DFT results

Compound; Symmetry; Theory; Result
BaHfSe3; P-1; r2SCAN+rVV10; "cell volume 283.3 Å³; number of atoms in the cell 10"
L12 ScPt3; Pm-3m; r2SCAN+rVV10; volume of the unit cell (4 atoms) 62.24 Å³
SrCoMoN3 (strontium cobalt molybdenum nitride); P2_1/c; r²SCAN; "unit cell volume (48 atoms) 690.2 Å³; volume per atom 14.38 Å³"
Nb4B7C; P-6m2; r²SCAN; "volume of the conventional unit cell (12 atoms) 116.3 Å³; volume per atom 9.688 Å³"
LaSc2Si4 (lanthanum scandium silicide); Immm; MACE-MPA-0 (machine-learned potential); "unit cell volume 273.6 Å³; number of formula units Z 2"
Ge2Sb2Se2Te3; Cm; GGA-PBEsol; "volume of the unit cell 511.9 Å³; number of atoms in the cell 18"
W2Mo intermetallic; Fmmm; PET-OMat-S (machine-learned potential); unit-cell volume (Z = 4) 192.6 Å³
Sb3Se4; P63/m; r²SCAN; "unit cell volume (Z = 2) 398.3 Å³; volume per atom 28.45 Å³"
Sr2CaGa3Ge3H3; R3; PW91; unit cell volume (hexagonal axes, 36 atoms) 691.1 Å³
SrPtP; P-6m2; r2SCAN+SOC; volume of the conventional unit cell (Z = 1) 65.85 Å³
W7Mo intermetallic; P-4m2; DFT-LDA; "unit-cell volume 124.8 Å³; number of formula units Z 1; volume per atom 15.60 Å³"
IrRh2 intermetallic; Immm; r²SCAN; volume of the unit cell (Z = 2) 83.16 Å³
β-aluminum titanate; Cmcm; r2SCAN+rVV10; "volume of the conventional unit cell 322.9 Å³; number of formula units Z 4; volume per atom 10.09 Å³"
Na3Ba3AsSb2; P-62m; PET-MAD-S 1.6 (machine-learned potential); "volume of the unit cell (9 atoms) 304.9 Å³; volume per atom 33.88 Å³"
PmY2In3Te6 (promethium yttrium indium telluride); C2/m; r2SCAN+rVV10; unit cell volume (Z = 2) 807.8 Å³
CoFeNb2Te4 (cobalt iron niobium telluride); P3m1; r²SCAN; "unit-cell volume 201.6 Å³; number of formula units Z 1; volume per atom 25.20 Å³"
HfNbSi (hafnium niobium silicide); Ima2; r²SCAN; "unit-cell volume 207.7 Å³; number of formula units Z 4; volume per atom 17.31 Å³"
ScSb3STe5; Pm; MACE-MPA-0+D3(BJ) (machine-learned potential); "unit-cell volume (10 atoms) 300.3 Å³; volume per atom 30.03 Å³"
SrCa3Ru2Ga2 intermetallic; Cm; GGA-PBEsol; "volume of the conventional unit cell 913.7 Å³; number of formula units Z 4"
Al7P4Sb3; R3; r²SCAN; "unit cell volume (hexagonal axes, 42 atoms) 1005 Å³; volume per atom 23.93 Å³"
CdAl2GeN4; I-42m; r²SCAN; "volume of the unit cell (16 atoms) 186.6 Å³; volume per atom 11.66 Å³"
Zr2WCr2Mo intermetallic; C2/m; OFR2; "cell volume 196.9 Å³; number of formula units Z 2"
purple plague (AuAl2); Fm-3m; PET-OMAD-S (machine-learned potential); "volume of the conventional unit cell (Z = 4) 216.5 Å³; volume per atom 18.04 Å³"
Sr2ScAuO6; Fm-3m; GGA-PBEsol; unit cell volume (40 atoms) 510.3 Å³